tetragonal BaZrO2Cl2 in P4mm, tetragonal was studied in DFT (PBEsol), where its unit cell volume (Z = 1) equals 112.1 Å³.
cubic LaYAgAl in F-43m, cubic was studied in DFT (PBEsol), where its cell volume equals 403.1 Å³ and its number of formula units Z equals 4.
hR24-WB3 in R-3m, rhombohedral was studied in DFT (LDA), where its cell volume V (hexagonal axes) equals 213.0 Å³, its number of formula units Z equals 6 and its volume per atom equals 8.877 Å³.
monoclinic Sc4SnTe4 in C2/m, monoclinic was studied in PET-OMAD-S (machine-learned potential), where its volume of the unit cell equals 483.8 Å³ and its number of atoms in the cell equals 18.
monoclinic BaCuFeF6 in P21/c, monoclinic was studied in r2SCAN+U, where its unit cell volume equals 503.3 Å³, its number of formula units Z equals 4 and its volume per atom equals 13.98 Å³.
Within PET-OMat-S+D3(BJ) (machine-learned potential), C8H12Cl4N4O2V2 in P-1 is found to have a conventional cell volume of 426.0 Å³ and a number of formula units Z of 1.
Within PET-MAD-S 1.6+D3(BJ) (machine-learned potential), monoclinic Hf2ZrPt2Se10 in Cm, monoclinic is found to have a cell volume of 718.0 Å³ and a number of formula units Z of 2.
Within DFT (LDA), trigonal CaScCu2Ga2 in P-3m1, trigonal is found to have a unit cell volume (6 atoms) of 104.0 Å³ and a volume per atom of 17.33 Å³.